DFT results

[GGA-PBEsol] Ga4AlBAs6 (space group P3m1, no. 156) (remark: doubtful: the gap is so narrow that the bands may be crossed or inverted): computed smallest valence-to-conduction band gap at the same k-point = 0.104 eV
[the study of a defect in HSE06 (with r2SCAN's lattice and size correction)] BaSrTi2O6 (space group I4mm), Ba on Sr's site: donor level below the CBM (HSE06) = 3.09 eV, deepest defect level from the nearest band edge (HSE06) = 0.30 eV
[r2SCAN+D4] Mg2SiO4 (space group Fd-3m, no. 227): static ε_r = 7; vs lab value: Mg2SiO4 (forsterite, Pnma): static permittivity 6.2 (at 1 MHz)
[r2SCAN+rVV10] amorphous Al55Si40B5 oxide (remark: a learned potential made the glass; this method failed its lab check; its conductivities tend to be low): Allen–Feldman thermal conductivity κ_AF at T = 100 K = 0.457 W/(m·K), Allen–Feldman thermal conductivity κ_AF at T = 150 K = 0.673 W/(m·K), Allen–Feldman thermal conductivity κ_AF at T = 200 K = 0.831 W/(m·K), Allen–Feldman thermal conductivity κ_AF at T = 250 K = 0.948 W/(m·K), Allen–Feldman thermal conductivity κ_AF at T = 400 K = 1.15 W/(m·K), Allen–Feldman thermal conductivity κ_AF at T = 500 K = 1.22 W/(m·K)
[GGA-PBEsol] Mg3HgZn3O7 (space group R3m, no. 160) (remark: doubtful: the gap is so narrow that the bands may be crossed or inverted): computed smallest valence-to-conduction band gap at the same k-point = 0.071 eV
[r2SCAN shifted to the HSE06 gap] CaRuF6 (space group R-3, no. 148): RI (long-wavelength limit) = 1.56, clamped-ion dielectric permittivity ε(∞) = 2.45, refractive index at a wavelength of 589 nm = 1.60, Δn(λ → ∞) = 0.023, Δn(589 nm) = 0.035, direct absorption onset at α = 1 μm⁻¹ = 2.53 eV
[r²SCAN] Ba2Ag3In6 (space group P-62m, no. 189): CIE L* = 80, a* (CIELAB colour) = 1, CIE b* = -1, chroma C* = 1
[r2SCAN+rVV10] Ca2Bi (space group P4/nmm, no. 129): V_zz(Bi) = 3.54 ×10²¹ V/m², η_Q(Bi) = 0.00, magnitude of e²qQ/h at the Bi site = 36.1 MHz, maximum bismuth nuclear quadrupole resonance (NQR) frequency = 6.01 MHz
[r²SCAN] Sc3ZrRu4 (space group R-3m, no. 166): reflectance dip wavelength = 720 nm, dip reflectance = 35 %
[r2SCAN+rVV10] Ba3Mn2O3S4 (space group P63, no. 173), in the unit cell of Ba3V2O3S4: net magnetization = 0.5 Bohr magnetons per atom
[r2SCAN+U] cubic K2MnF6: average spin moment m_s per Mn site including the moments it induces = 3 μB
[r²SCAN] Li7NbO6 (space group R3, no. 146): piezoelectric stress coefficient e_33 maximized over crystal orientation = 0.65 C/m2, max. longitudinal piezo coefficient d = 6.9 pC/N, max. shear d coefficient = 13.4 pC/N, hydrostatic piezoelectric strain coefficient (magnitude) = 0.4 pC/N, maximum longitudinal piezoelectric voltage coefficient = 57.2 mV m/N, largest electromechanical coupling k_t² = 2.2 %